Simulation summary

We ran HSE06 + spin-orbit coupling on free holes in MgHgS2 (Cm) and found that its Seebeck coefficient at 600 K (doping 1e+18 per cm³) is 652 μV/K, its Seebeck coefficient at 600 K (doping 1e+19 per cm³) is 455 μV/K, its Seebeck coefficient at 600 K (doping 1e+20 per cm³) is 265 μV/K and its Seebeck coefficient at 600 K (doping 1e+21 per cm³) is 119 μV/K.
We ran RPA+ on HSE06's orbitals on interstitial gold diffusion in zinc(II) oxide (q = +1) (remark: this method missed its lab check) and found that its migration barrier (in all three dimensions) is 1.10 eV.
When Zr3S2Se2Te2 (P3m1) is calculated with r²SCAN+D3(BJ), the lowest optical phonon at the zone centre (negative if imaginary) is 19.51 cm⁻¹.
We ran LDA on Cu2TiN2 (P-3m1) and found that its formation energy is -0.67 eV per atom.
When the (011) surface plane of BaLaAlO4 (P2_12_12_1) (terminated by half a plane of O over O, from the bulk band edges) is calculated with r²SCAN, the surface electron affinity is -0.06 eV.
When SrMgAgSi2 (I-4m2) is calculated with r²SCAN, the resistivity times mean free path along worst axis is 23.7 ×10⁻¹⁶ Ω m².
We ran r²SCAN on Sr3Al4Ge2 (P-62m) and found that its elastic constant (C11) is 79.7 GPa, its elastic constant (C12) is 30.1 GPa, its elastic constant (C13) is 36.3 GPa, its elastic constant (C33) is 90.8 GPa and its elastic constant (C44) is 40.7 GPa.
We ran HSE06 on the F_O–Mg_Ti center in anatase titania (I4_1/amd) (remark: the host may rearrange around F_O–Mg_Ti(+1)) and found that its metastable transition level above valence band (+1/0) is 1.24 eV and its metastable transition level below conduction band (+1/0) is 2.41 eV.